First-principles data

α-GaPO4 [P3121], interstitial H, in the growth that favours it most by r2SCAN with HSE06 band edges -> formation energy E_f of the defect with charge +1 for a Fermi level at the top of the valence band -2.18 eV, formation energy E_f of the defect with charge -1 for a Fermi level at the top of the valence band 6.72 eV
2H-molybdenum disulfide, silver in an interstitial position, under the most favorable growth conditions for the defect by r2SCAN+rVV10 with HSE06 band edges -> formation energy E_f of the defect with charge +1 for a Fermi level at the top of the valence band 1.09 eV, formation energy E_f of the defect with charge 0 for a Fermi level at the top of the valence band 2.47 eV
breyite (calcium metasilicate) [P-1], nitrogen incorporated on the oxygen sublattice, 2i site, fractional coordinates 0.45, 0.69, 0.86, growth regime where this defect forms most readily by r2SCAN with HSE06 band edges -> formation energy E_f of the defect with charge +3 for a Fermi level at the top of the valence band 0.63 eV, formation energy E_f of the defect with charge +2 for a Fermi level at the top of the valence band 0.10 eV, formation energy E_f of the defect with charge +1 for a Fermi level at the top of the valence band 0.88 eV, formation energy E_f of the defect with charge 0 for a Fermi level at the top of the valence band 2.20 eV, formation energy E_f of the defect with charge -1 for a Fermi level at the top of the valence band 4.73 eV
monoclinic Ca2Ti3O8 [C2/m], vacancy on the calcium sublattice, under the most favorable growth conditions for the defect by r2SCAN with HSE06 band edges (remark: further charges may be stable) -> formation energy E_f of the defect with charge +4 for a Fermi level at the top of the valence band -0.99 eV, formation energy E_f of the defect with charge +3 for a Fermi level at the top of the valence band -0.34 eV, formation energy E_f of the defect with charge +2 for a Fermi level at the top of the valence band 1.13 eV, formation energy E_f of the defect with charge +1 for a Fermi level at the top of the valence band 2.73 eV, formation energy E_f of the defect with charge 0 for a Fermi level at the top of the valence band 4.33 eV, formation energy E_f of the defect with charge -2 for a Fermi level at the top of the valence band 6.52 eV